With r2SCAN+D3(BJ), we obtain for YTiAl4 [F-43m] a volume of the conventional unit cell (Z = 4) of 425.9 Å³.
With DFT (PBEsol), we obtain for SrTiO3 [P21/m] a volume of the conventional unit cell of 161.2 Å³ and a number of formula units Z of 2.
Calculations on InAlCu₄Sc₆ [I4/mmm, No. 139] with vdW-DF3-opt2 yield a volume of the conventional unit cell of 430.9 Å³, a number of atoms in the cell of 24 and a volume per atom of 17.95 Å³.
With r2SCAN meta-GGA, we obtain for BiLiO₂ [P6₃/mmc, No. 194] a volume of the conventional unit cell (8 atoms) of 135.2 Å³.
Calculations on hexagonal GeO₂ with rigid-ion Morse (force field) yield a volume of the conventional unit cell (9 atoms) of 149.6 Å³.
With DFT-LDA, we obtain for IrOI₂ [Immm, No. 71] a volume of the conventional unit cell (8 atoms) of 184.2 Å³.
Calculations on GeSiC₂ [R3m, No. 160] with DFT (PBE) yield a volume of the conventional unit cell (hexagonal axes) of 142.5 Å³, a number of atoms in the cell of 12 and a volume per atom of 11.88 Å³.
With PET-MAD-S 1.6 (machine-learned potential), we obtain for GeSiCSn [Pmm2, No. 25] a volume of the conventional unit cell (Z = 1) of 72.37 Å³.
With DFT (PBEsol), we obtain for KSn2S4 [Cm] a volume of the conventional unit cell of 803.2 Å³, a number of formula units Z of 4 and a volume per atom of 28.68 Å³.
Calculations on W2Nb2CN [P3m1] with r2SCAN meta-GGA yield a volume of the conventional unit cell of 78.71 Å³ and a number of atoms in the cell of 6.
With r2SCAN meta-GGA, we obtain for Cr₂As [P4/nmm, No. 129] (remark: doubtful) a volume of the conventional unit cell (Z = 2) of 89.93 Å³.
With PET-OMAD-S (machine-learned potential), we obtain for Ga3AlP4 [P3m1] a volume of the conventional unit cell of 161.6 Å³, a number of atoms in the cell of 8 and a volume per atom of 20.21 Å³.